C7H6FN3O4S2 (No. 1)
functional: HSE06+D3
longest N bond length in the first coordination shell: 1.295 Å